First-principles data

[GGA-PBEsol] MgBeHg4S6 (space group Cm): energy of formation = -0.51 eV per atom
[PET-OMAD-S (machine-learned potential)] NbAgGa2 (space group P4/mmm): energy of formation = -0.21 eV per atom